Simulation summary

r²SCAN run on Zr2Bi (C2/m) finished: ⟨q_Bader⟩(Zr) = 0.64 e, ⟨q_Bader⟩(Bi) = -1.29 e
PBEsol+DMFT run on RhSn (Pnma), -1.2% biaxial strain in the (100) plane finished: largest long-lived d-shell local moment in the paramagnetic state = 0.026 μB, largest instantaneous d-electron local moment = 1.131 μB, quasiparticle mass enhancement = 1.067
r²SCAN run on MoMnIrGe (F-43m) finished: Re ε_r at 633 nm wavelength = 22, imaginary permittivity ε″ at 633 nm = 22
r²SCAN run on Mn3RhPt4 (Cmmm) finished: average Bader volume of Mn = 10.1 Å3, average Bader volume of Rh = 14.7 Å3, average Bader volume of Pt = 18.0 Å3
r²SCAN run on Ba2Mg6ZnGa (R-3m) finished: number of 4p electrons per gallium atom in filled states = 3.9, occupied Ga 4p band center relative to the Fermi level = -1.99 eV
r2SCAN+rVV10 run on SrO (100)/BAs (110) junction finished: work of separation (WoS) = 0.353 J m⁻², closest atomic contact across the interface = 3.19 angstrom, interface dipole = -0.895 eV
r2SCAN+rVV10 run on SnS2 on Mo0.25W0.75Te2 (remark: unreliable, as it has next to no gap) finished: binding energy per unit area = 14.79 meV/Å², interlayer distance = 3.661 angstrom, interface dipole = 0.11 eV
r2SCAN+U run on CuNi9O10 (P-1), at 600 K finished: κ_lat = 5.9 W/m·K, isotopically pure lattice thermal conductivity = 5.9 W/m·K, lattice thermal conductivity including grain-boundary scattering (100 nm grains) = 4.8 W/m·K, lattice contribution to the thermal diffusivity = 1.4 mm²/s, constant-volume heat capacity = 4.27 MJ/(m³ K), heat-capacity-weighted anharmonic linewidth (% of frequency) = 5.0